DFT results

Cs2CuO8Se2 [P-1] was studied in r2SCAN+U, where its mean Bader basin volume (Cs) equals 37.6 Å³, its mean Bader basin volume (Cu) equals 12.6 Å³, its mean Bader basin volume (Se) equals 8.4 Å³ and its mean Bader basin volume (O) equals 17.7 Å³. Cd6Eu11Sb12 [C2/m] was studied in r2SCAN+rVV10, where its mean Bader basin volume (Eu) equals 22.3 Å³, its mean Bader basin volume (Cd) equals 23.5 Å³ and its mean Bader basin volume (Sb) equals 40.7 Å³.